{"compound": "Rh2LaSi2C", "space_group": "I4/mmm, #139", "method": "MS0", "cell volume (Z = 2) [Å³]": 193.5, "volume per atom [Å³]": 16.12}
{"compound": "Cs6Ag3AuI2", "space_group": "C2", "method": "HSE06 hybrid DFT", "cell volume [Å³]": 1409, "number of atoms in the cell": 24}
{"compound": "NbTa2S3Cl3", "space_group": "P3m1, #156", "method": "vdW-DF-cx", "cell volume (Z = 1) [Å³]": 170.5}
{"compound": "K2NiF4-type Ca2SiO4", "space_group": "I4/mmm", "method": "r2SCAN meta-GGA", "cell volume [Å³]": 148.0, "number of formula units Z": 2, "volume per atom [Å³]": 10.57}
{"compound": "NbGaPb2O6", "space_group": "Fm-3m, #225", "method": "HSE06 hybrid DFT", "cell volume [Å³]": 498.5, "number of atoms in the cell": 40}
{"compound": "AgGaSeSO8", "space_group": "Cm", "method": "HSE06 hybrid DFT", "cell volume [Å³]": 326.9, "number of formula units Z": 2}
{"compound": "Ni2KS2", "space_group": "I4/mmm, #139", "method": "DFT (PBE)", "cell volume (10 atoms) [Å³]": 184.1, "volume per atom [Å³]": 18.41}
{"compound": "Hf2BSe", "space_group": "R3m", "method": "MACE-MPA-0 (machine-learned potential)", "cell volume (hexagonal axes) [Å³]": 203.7, "number of formula units Z": 3}
{"compound": "In4AsP3", "space_group": "P-43m, #215", "method": "HSE06 hybrid DFT", "cell volume [Å³]": 211.0, "number of formula units Z": 1}
{"compound": "Hg2AuAg3O8", "space_group": "P-1, #2", "method": "r2SCAN meta-GGA", "cell volume [Å³]": 181.9, "number of formula units Z": 1}
{"compound": "PdPtNi2", "space_group": "P4/mmm, #123", "method": "HSE06 hybrid DFT", "cell volume [Å³]": 54.22, "number of formula units Z": 1}
{"compound": "CoPt3Si8", "space_group": "Cmmm", "method": "r2SCAN meta-GGA", "cell volume (24 atoms) [Å³]": 360.7, "volume per atom [Å³]": 15.03}
{"compound": "CdLiAgSiS4", "space_group": "I-4, #82", "method": "optB86b-vdW", "cell volume (Z = 2) [Å³]": 339.7, "volume per atom [Å³]": 21.23}
{"compound": "Ba2Ca4Sr3Mg3", "space_group": "C2/m", "method": "DFT (PBEsol)", "cell volume [Å³]": 983.5, "number of atoms in the cell": 24}
{"compound": "Hg5S3Te2", "space_group": "I-4m2, #119", "method": "DFT (PBEsol)", "cell volume [Å³]": 575.5, "number of atoms in the cell": 20}
{"compound": "C8H20CdI4N2", "space_group": "P2/c, #13", "method": "r2SCAN+rVV10", "cell volume [Å³]": 888.3, "number of atoms in the cell": 70}
{"compound": "BaNa2SiTe4", "space_group": "I-42m, #121", "method": "mBEEF", "cell volume [Å³]": 575.6, "number of formula units Z": 2, "volume per atom [Å³]": 35.98}
{"compound": "Hg2O", "space_group": "Pn-3m, #224", "method": "r2SCAN meta-GGA", "cell volume [Å³]": 140.0, "number of atoms in the cell": 6, "volume per atom [Å³]": 23.33}
{"compound": "GeS2-II", "method": "r2SCAN+rVV10", "cell volume (12 atoms) [Å³]": 279.7, "volume per atom [Å³]": 23.31}
{"compound": "Cu3Mo", "space_group": "P-1, #2", "method": "r2SCAN meta-GGA", "cell volume [Å³]": 1010, "number of formula units Z": 20}
{"compound": "NiAs-type NbS", "method": "r2SCAN meta-GGA", "cell volume [Å³]": 62.43, "number of atoms in the cell": 4, "volume per atom [Å³]": 15.61}
{"compound": "Zn2NiBa3", "space_group": "Pnma, #62", "method": "r2SCAN meta-GGA", "cell volume (Z = 4) [Å³]": 846.2, "volume per atom [Å³]": 35.26}
{"compound": "ScLaS3", "space_group": "Pnma, #62", "method": "HSE06 hybrid DFT", "cell volume (Z = 4) [Å³]": 454.6}
{"compound": "SrCaCdTeO6", "space_group": "Cm", "method": "MACE-MPA-0+D3(BJ) (machine-learned potential)", "cell volume (Z = 2) [Å³]": 272.1, "volume per atom [Å³]": 13.60}
{"compound": "Sc3Pd2In3", "space_group": "P-62m", "method": "r2SCAN meta-GGA", "cell volume (8 atoms) [Å³]": 162.2}
{"compound": "PtNi5Co4", "space_group": "Amm2, #38", "method": "EAM (force field)", "cell volume (Z = 2) [Å³]": 224.6, "volume per atom [Å³]": 11.23}
{"compound": "WNbSe3S", "space_group": "Cm, #8", "method": "GFN1-xTB (tight binding)", "cell volume (24 atoms) [Å³]": 417.9}
{"compound": "UScTc2", "space_group": "R-3m", "method": "r2SCAN meta-GGA", "cell volume (hexagonal axes) [Å³]": 225.6, "number of atoms in the cell": 12}
{"compound": "moganite (SiO2)", "method": "TM", "cell volume [Å³]": 433.4, "number of formula units Z": 12, "volume per atom [Å³]": 12.04}
{"compound": "MoWN2", "space_group": "P3m1, #156", "method": "DFT (PBE)", "cell volume [Å³]": 47.41, "number of atoms in the cell": 4, "volume per atom [Å³]": 11.85}
{"compound": "Ba2SbAs", "space_group": "P31m, #157", "method": "r2SCAN meta-GGA", "cell volume [Å³]": 478.4, "number of formula units Z": 3, "volume per atom [Å³]": 39.87}
{"compound": "AlAuBaSi2", "space_group": "Imm2, #44", "method": "r2SCAN meta-GGA", "cell volume [Å³]": 211.9, "number of formula units Z": 2}